Computed values

According to r²SCAN+rVV10, AgSeBr4 [C2/c] has an average QTAIM charge of Ag of 0.57 e, an average QTAIM charge of Se of 0.62 e and an average QTAIM charge of Br of -0.30 e.
According to r²SCAN, Cu3As4O6F6 [Cm] has an energy above hull (E_hull) of 48 meV atom⁻¹, an E_coh of 3.89 eV/atom and a crystal density of 4.72 g/cm3.
According to r²SCAN, the (001) facet of copper tungstate [P-1] (O termination above Cu) has an outward shift δz of outer O atoms with respect to mid-slab of -0.08 Å.
At the r²SCAN level, HfNi6Ga6 [Immm] shows a Ni–Ga nearest-neighbor distance of 2.44 Å and a Hf–Ga nearest-neighbor distance of 2.74 Å.
At the r²SCAN + SOC level, SrCaMgAs₂ [Cmc2₁] shows an undoped conductivity σ along lattice vector a divided by scattering time τ at 600 K of 2.5e-05 ×10¹⁸ per Ω m s, an undoped conductivity σ along lattice vector a divided by scattering time τ at 900 K of 0.0029 ×10¹⁸ per Ω m s, a relaxation-time-normalized electrical conductivity of the undoped crystal parallel to the b axis at 600 K of 7.4e-06 ×10¹⁸ per Ω m s, a relaxation-time-normalized electrical conductivity of the undoped crystal parallel to the b axis at 900 K of 0.00081 ×10¹⁸ per Ω m s, a ratio of c-axis electrical conductivity to relaxation time at 600 K without doping of 1.9e-05 ×10¹⁸ per Ω m s and a ratio of c-axis electrical conductivity to relaxation time at 900 K without doping of 0.0019 ×10¹⁸ per Ω m s.
At the HSEsol+SOC level, Cr₄Ga [I4/m] shows a theoretical band-gap energy of 0.00 eV.
According to r²SCAN, NbNiB₂ [Pnma] has an average linear thermal expansion coefficient at 100 K of 2.4 10⁻⁶/K, an average linear thermal expansion coefficient at 200 K of 5.0 10⁻⁶/K, an average linear thermal expansion coefficient at room temperature of 6.5 10⁻⁶/K, an average linear thermal expansion coefficient at 400 K of 7.3 10⁻⁶/K, an average linear thermal expansion coefficient at 500 K of 7.8 10⁻⁶/K and an average linear thermal expansion coefficient at 700 K of 8.3 10⁻⁶/K.
According to r²SCAN, Hf5Fe4Co [P4/mmm] has a plasma energy of 3.03 eV, an rms Fermi velocity ⟨v_F²⟩^(1/2) of 3.74 ×10⁵ m/s, a λ × ρ_0 of 22.0 ×10⁻¹⁶ Ω m², a smallest principal plasma frequency of 2.43 eV, a plasma frequency along the direction where it is highest of 3.29 eV and a ρλ product along the best axis of 18.9 ×10⁻¹⁶ Ω m².
Experiment gives unstrained MnGaGe (Cu2Sb type, P4/nmm) a saturation moment per atom of 0.553 μB. At the LDA+SOC level, MnGaGe [P4/nmm] (uniaxial strain ε = -2.4% along [100]) shows a total magnetic moment per atom of 0.66 μB/atom.
According to r²SCAN, Bi₄O₄Se₃ [Amm2] has a conduction-band effective mass along b of 0.19 m_0, an electron m* (∥ c) of 1.5 m_0 and an a-axis electron effective mass of 1.6 m_0.
At the DD-RSH-CAM level, a Br vacancy defect in BaThBr₆ [Pmma] (2f site at (0.25, 0.5, 0.04)) (remark: further charges may be stable) shows a (0/1+) CTL above the VBM of 4.55 eV and a (0/1+) CTL below the CBM of 0.52 eV.
At the r²SCAN+U level, barium nickel vanadate [R-3] (at a temperature of 600 K) shows a lattice contribution to the thermal conductivity of 2.0 W m⁻¹ K⁻¹, an isotopically pure κ_ph of 2.0 W m⁻¹ K⁻¹, a phonon thermal conductivity for a grain size of 100 nm of 1.8 W m⁻¹ K⁻¹, a lattice thermal diffusivity of 0.67 mm²/s, a volumetric heat capacity at constant volume of 2.99 MJ/(m³ K) and a heat-capacity-weighted mean anharmonic linewidth relative to frequency (%) of 5.3.
At the HSE level, a Fe substitutional on Hf in O₀.₆₆₆₇Hf₀.₁₆₆₇Si₀.₁₆₆₇ glass (average over sites) (remark: this method missed its lab check; a learned potential made the glass; only 3 of 6 sites gave a value) shows a vertical charge transition level above the VBM, charge -1 to 0 of 0.24 eV and an E_c − E_vert(-1→0) of 5.68 eV.
At the r²SCAN+rVV10 level, BaAgScSe3 [P21/m] (remark: without LO-TO splitting) shows a top zone-centre optical mode of 251 1/cm.
According to r²SCAN+rVV10, FeNi(001) [P4/mmm] deposited on FeB(001) [Pnma] has a work of interfacial separation of 4.90 J/m², a minimum distance across the interface d_min of 2.08 Å and a work function difference (FeNi minus FeB) of 0.07 eV.
At the r²SCAN level, chopinite magnesium phosphate (at a temperature of 600 K) shows a lattice thermal conductivity (κ_l) along [100] of 3.3 W m⁻¹ K⁻¹, a b-axis lattice thermal conductivity of 4.8 W m⁻¹ K⁻¹ and a lattice part of the thermal conductivity along c of 3.6 W m⁻¹ K⁻¹.
According to r²SCAN+rVV10, Si₀.₉Ca₀.₁O₁.₉ glass (remark: a learned potential made the glass; the cells have voids; this method failed its lab check; its conductivities tend to be low) has a thermal conductivity at room temperature from Allen-Feldman theory of 0.906 W m⁻¹ K⁻¹ and a coefficient of thermal diffusivity at room temperature of 0.532 mm²/s.
According to r²SCAN+rVV10, the (001) facet of Hg₃Bi₄Sb₂ [P-1] (Sb termination above Hg₂Bi₃) has an outward shift δz of outer Sb atoms with respect to mid-slab of -0.34 Å.
As measured, ZrN (fcc metal lattice, Fm-3m) has a formation enthalpy of -365.3 kJ/mol (298 K). At the PET-OMAD-S (machine-learned potential) level, ZrN [P63/mmc] shows a formation enthalpy of -1.94 eV/atom.
At the r²SCAN with HSE06 band edges level, an Ag vacancy defect in delafossite AgRhO₂ [R-3m] (at the defect's most favorable μ limit) (remark: further charges may be stable) shows an E_form (E_F at midgap) of 0.80 eV.
According to r²SCAN, Y3Mg3PtCu2 [P-62m] has a single-crystal elastic constant C11 of 90.7 GPa, a single-crystal elastic constant C12 of 58.5 GPa, a single-crystal elastic constant C13 of 61.0 GPa, a single-crystal elastic constant C33 of 82.1 GPa and a single-crystal elastic constant C44 of 28.3 GPa.
According to r²SCAN, TiPt7Ge2 [I4/mmm] has an average volume per atom of 16.0 A^3/atom.
According to r²SCAN, Mg₅CuAu₆ [Immm] has a Fermi-level DOS including spin-orbit effects of 0.27 per eV per atom.
At the r²SCAN level, Ca2TiPt7P3 [I-4m2] shows a D(E_F) of 0.41 per eV per atom.